ZrNF in P21/c (temperature: 600, carriers: holes, doping: 19) was studied in r2SCAN, where its thermoelectric power factor (PF) anisotropy ratio, best/worst axis, with hole doping optimized for the best axis (AMSET, T = 600 K) equals 235.6, its peak p-type ZT at 600 K with an assumed lattice thermal conductivity equals 0.67, its hole deformation potential equals 2.9 eV, its high-frequency dielectric constant used as input to AMSET equals 5.6, its static dielectric constant ε$_s$ (AMSET input) equals 21.0 and its effective polar phonon energy equals 72 meV.